{"compound": "MoWN2", "space_group": "P6_3/mmc, #194", "method": "PET-OMat-S (machine-learned potential)", "volume of the unit cell [Å³]": 81.57, "number of atoms in the cell": 8}
{"compound": "Rh3V", "space_group": "P6_3/mmc, #194", "method": "r²SCAN+rVV10", "volume of the unit cell [Å³]": 106.3, "number of formula units Z": 2}
{"compound": "CoPu3", "space_group": "Cmcm, #63", "method": "r2SCAN", "volume of the unit cell (16 atoms) [Å³]": 376.2}
{"compound": "AlLaTeO6", "space_group": "P-31c, #163", "method": "r2SCAN", "volume of the unit cell (18 atoms) [Å³]": 233.3}
{"compound": "Ba8Pd4TeS3", "space_group": "C2/m", "method": "r2SCAN", "volume of the unit cell [Å³]": 1120, "number of formula units Z": 2}
{"compound": "InO(OH) (indium oxide hydroxide)", "space_group": "Cmc2_1, #36", "method": "r2SCAN", "volume of the unit cell (16 atoms) [Å³]": 180.0}
{"compound": "ZnCu2GeSe2S2", "space_group": "Pmn2_1, #31", "method": "r2SCAN", "volume of the unit cell [Å³]": 321.6, "number of atoms in the cell": 16}
{"compound": "spinel cadmium aluminum selenide", "method": "SevenNet-l3i5 (machine-learned potential)", "volume of the unit cell [Å³]": 1318, "number of formula units Z": 8}
{"compound": "Co3W2Si Laves phase", "method": "PBEsol", "volume of the unit cell [Å³]": 140.9, "number of formula units Z": 2, "volume per atom [Å³]": 11.74}
{"compound": "Mn2LaSbAs", "space_group": "Cmcm, #63", "method": "PBEsol", "volume of the unit cell [Å³]": 386.7, "number of formula units Z": 4}
{"compound": "MnP-type IrSi", "space_group": "Pnma", "method": "PBEsol", "volume of the unit cell (8 atoms) [Å³]": 112.0, "volume per atom [Å³]": 14.00}
{"compound": "Ni3Sn-type InTi3", "method": "MS1", "volume of the unit cell (Z = 2) [Å³]": 144.0}
{"compound": "RaPt2O4", "space_group": "I41/a", "method": "r2SCAN", "volume of the unit cell [Å³]": 437.9, "number of atoms in the cell": 28}
{"compound": "MgHgSe2", "space_group": "R3m, #160", "method": "r2SCAN", "volume of the unit cell (hexagonal axes) [Å³]": 334.5, "number of formula units Z": 3}
{"compound": "NiRuBaGe2", "space_group": "I-4m2, #119", "method": "PBEsol", "volume of the unit cell [Å³]": 199.3, "number of atoms in the cell": 10}
{"compound": "Be4IrV3", "space_group": "Im-3m, #229", "method": "r2SCAN", "volume of the unit cell [Å³]": 173.9, "number of atoms in the cell": 16, "volume per atom [Å³]": 10.87}
{"compound": "ZnCd2", "space_group": "I4/mmm, #139", "method": "PBE", "volume of the unit cell (Z = 2) [Å³]": 121.1}
{"compound": "K6O9S2", "space_group": "Fm-3m, #225", "method": "HSE06", "volume of the unit cell (Z = 4) [Å³]": 1266}
{"compound": "Pd6Au2Mg3Cd", "space_group": "I4mm", "method": "PBEsol", "volume of the unit cell [Å³]": 379.1, "number of atoms in the cell": 24}
{"compound": "FeF3 (ferric fluoride)", "space_group": "Pmma, #51", "method": "r²SCAN+U", "volume of the unit cell (Z = 6) [Å³]": 304.6}
{"compound": "TiZrSi4", "space_group": "C2/m, #12", "method": "r2SCAN", "volume of the unit cell [Å³]": 372.8, "number of formula units Z": 4}
{"compound": "NiCo4", "space_group": "I4/m, #87", "method": "PBEsol", "volume of the unit cell (10 atoms) [Å³]": 103.6}
{"compound": "BeFe", "space_group": "P4/mmm, #123", "method": "PBE", "volume of the unit cell (2 atoms) [Å³]": 18.40}
{"compound": "Al2GaBAs4", "space_group": "P3m1, #156", "method": "PBE", "volume of the unit cell (Z = 1) [Å³]": 169.6}
{"compound": "AlAgTa", "space_group": "Imma, #74", "method": "EAM (force field)", "volume of the unit cell (Z = 4) [Å³]": 208.5}
{"compound": "SnNiCuCo", "space_group": "F-43m, #216", "method": "PBEsol", "volume of the unit cell [Å³]": 205.0, "number of formula units Z": 4, "volume per atom [Å³]": 12.81}
{"compound": "Ba9V2O8(PO4)4", "space_group": "P-3m1", "method": "r2SCAN", "volume of the unit cell (39 atoms) [Å³]": 589.3, "volume per atom [Å³]": 15.11}
{"compound": "Sc3Sb2S", "space_group": "P-3m1", "method": "MACE-MPA-0 (machine-learned potential)", "volume of the unit cell [Å³]": 137.1, "number of formula units Z": 1}
{"compound": "Au4Mg2Ca2Ba3", "space_group": "P-3m1, #164", "method": "r2SCAN", "volume of the unit cell (Z = 1) [Å³]": 355.3}
{"compound": "MgCdB2O5", "space_group": "P1", "method": "r2SCAN", "volume of the unit cell [Å³]": 91.71, "number of atoms in the cell": 9}
{"compound": "InAgMgTe3", "space_group": "Cm, #8", "method": "PET-MAD-S 1.6 (machine-learned potential)", "volume of the unit cell (Z = 2) [Å³]": 406.4, "volume per atom [Å³]": 33.87}
{"compound": "CrInBaO4", "space_group": "P-6, #174", "method": "PBE+U", "volume of the unit cell (Z = 3) [Å³]": 282.7, "volume per atom [Å³]": 13.46}